Computed values

Crystal & Space group & Method & Remark & Result \\
\hline
C8H12N6O4 & P21/c & r2SCAN+rVV10 & - & shortest H–N bond length 1.02 Å; shortest H–O bond length 1.05 Å; shortest C–H bond length 1.08 Å; shortest C–O bond length 1.22 Å; shortest C–N bond length 1.32 Å \\
orthorhombic Cs3SbO4 & Pnma, orthorhombic & r2SCAN+rVV10 & - & C11 44.0 GPa; C12 23.3 GPa; C13 25.7 GPa; C22 48.3 GPa; C23 22.6 GPa; C33 46.9 GPa \\
monoclinic Na2LaHoTe4 & P2/m, monoclinic & HSE06 & 4f levels left out & calculated direct gap Eg^dir 1.89 eV; calculated band gap including spin-orbit coupling 1.62 eV; calculated minimum direct band gap with spin-orbit coupling 1.62 eV \\
tetragonal Rh2MnGe & P4/mmm, tetragonal & r2SCAN & - & interband imaginary permittivity ε″ at 0.5 eV 40; interband imaginary permittivity ε″ at 0.75 eV 36; interband imaginary permittivity ε″ at 1 eV 38; interband imaginary permittivity ε″ at 1.25 eV 28; interband imaginary permittivity ε″ at 1.5 eV 22; interband imaginary permittivity ε″ at 2 eV 16 \\
Mg3WO6 & R-3 & r2SCAN & - & principal component of the electric field gradient at the magnesium site 1.38 ×10²¹ V/m²; quadrupole asymmetry parameter for magnesium 0.77; abs(CQ) for Mg 6.65 MHz; highest Mg NQR frequency 1.83 MHz \\
orthorhombic Mn6FeCo5 & Immm, orthorhombic & r2SCAN & - & bulk modulus B 171 GPa \\
triclinic C15H14N2OSe & P-1, triclinic & r2SCAN+rVV10 & - & average C Bader charge 0.20 e; average H Bader charge 0.07 e; average O Bader charge -1.16 e; average N Bader charge -1.33 e; average Se Bader charge -0.20 e \\
cubic SiGe(110)/orthorhombic ScAlN2(110) [wurtzite (10-10)] heterojunction & - & r2SCAN+rVV10 with HSE06 band edges & - & valence-band edge of SiGe above that of ScAlN2 2.21 eV; conduction-band edge of SiGe above that of ScAlN2 -0.99 eV \\